| Crystal | Symmetry | Functional | Result |
|---|---|---|---|
| CaAl2Si2-type BaCd2As2 | P-3m1 | PBE | cell volume 142.2 Å³; number of formula units Z 1 |
| TaTi3C4 | Pm-3m | PBE | cell volume (Z = 1) 83.86 Å³ |
| In2GaAlSb4 | #25 | PBEsol | cell volume (8 atoms) 253.7 Å³; volume per atom 31.71 Å³ |
| Rh2CoAl2 | #139 | r²SCAN | cell volume (10 atoms) 135.5 Å³; volume per atom 13.55 Å³ |
| In4SbTe3 | I4/mmm | r2SCAN+rVV10 | cell volume 464.6 Å³; number of atoms in the cell 16 |
| Y4CBi2 | #139 | r2SCAN+rVV10 | cell volume (Z = 2) 369.2 Å³; volume per atom 26.37 Å³ |
| CuNb3O8 | #14 | HSEsol | cell volume (Z = 4) 545.8 Å³ |
| Ag2In8Ga3 | #65 | r²SCAN | cell volume 624.5 Å³; number of atoms in the cell 26 |
| Na2CaBr4 | C2/m | PBEsol | cell volume (14 atoms) 416.9 Å³ |
| Li2BiNbO6 | #225 | r²SCAN | cell volume (Z = 4) 516.9 Å³; volume per atom 12.92 Å³ |
| Rb6GaAlO6 | Cm | SevenNet-l3i5 (machine-learned potential) | cell volume 582.3 Å³; number of atoms in the cell 28; volume per atom 20.80 Å³ |
| Ta6Ni16Si7 | Fm-3m | r²SCAN | cell volume (Z = 4) 1383 Å³; volume per atom 11.92 Å³ |
| AuZn3 | #221 | PBEsol | cell volume 58.33 Å³; number of formula units Z 1; volume per atom 14.58 Å³ |
| RbGdSe2 | R-3m | r2SCAN+rVV10 | cell volume (hexagonal axes, 12 atoms) 369.1 Å³ |
| Cd2ZnSSe2 | #119 | r²SCAN | cell volume 306.7 Å³; number of formula units Z 2 |
| LiZrSe2 | #164 | PBEsol | cell volume 77.44 Å³; number of atoms in the cell 4 |
| Al4P2AsSb | P3m1 | LDA | cell volume (8 atoms) 179.6 Å³ |
| Hf4SnC2As | #187 | MACE-MPA-0 (machine-learned potential) | cell volume (8 atoms) 133.2 Å³ |
| TiTaMoAl | #35 | GAM | cell volume (Z = 2) 130.8 Å³ |
| Fe3Al2Si3 | #2 | r²SCAN | cell volume (16 atoms) 191.2 Å³ |
| ZnCdS2 | #115 | PET-OMAD-S+D3(BJ) (machine-learned potential) | cell volume 84.86 Å³; number of formula units Z 1 |
| ordered Ba0.5Sr0.5O | #166 | PBEsol | cell volume (hexagonal axes) 226.9 Å³; number of atoms in the cell 12; volume per atom 18.91 Å³ |
| HfFe4Ge2 | #136 | r²SCAN | cell volume 195.3 Å³; number of atoms in the cell 14 |
| MgBi2F8 | C2/m | optB86b-vdW | cell volume (22 atoms) 312.8 Å³ |
| Ni2P | I4/mcm | PBEsol | cell volume (12 atoms) 134.2 Å³ |
| Ni2CuIn4 | #166 | MACE-MPA-0 (machine-learned potential) | cell volume (hexagonal axes) 409.0 Å³; number of atoms in the cell 21 |
| Nb4Ru5Zn | #123 | PBEsol | cell volume (10 atoms) 150.4 Å³; volume per atom 15.04 Å³ |
| Rb2HgSe2 | #72 | r²SCAN | cell volume (20 atoms) 717.4 Å³; volume per atom 35.87 Å³ |
| CrB-type NdPt | - | r²SCAN | cell volume 192.8 Å³; number of formula units Z 4; volume per atom 24.10 Å³ |
| CrNi27Si26 | #221 | PBEsol | cell volume (54 atoms) 595.1 Å³ |
| cubic spinel lithium manganate | - | r²SCAN | cell volume (56 atoms) 528.2 Å³ |
| scheelite-type samarium(III) arsenate | - | r²SCAN | cell volume 297.2 Å³; number of formula units Z 4 |